formula & space group & method & bulk modulus [GPa] \\
\hline
K4MnCl6 & R-3c & r2SCAN+U+rVV10 & 22 \\
TiCu3Zn9 & C2/m & DFT-r2SCAN & 111 \\
TcV & Pm-3m & DFT-r2SCAN & 273 \\
Pd14InBi & P4/mmm & DFT-r2SCAN & 168 \\